First-principles data

| crystal | symmetry | method | centre of the most intense infrared absorption band [1/cm] | IIR of the strongest band [km/mol] | total intensity of the IR-active modes [km/mol] | highest polar LO phonon frequency [1/cm] |
|---|---|---|---|---|---|---|
| W2Ca2SrBa3O12 | P1, triclinic | r2SCAN | 571 | 2671 | 20722 | 827 |
| Ti4Ba2O9F2 | C2/m, monoclinic | r2SCAN | 521 | 4288 | 25968 | 910 |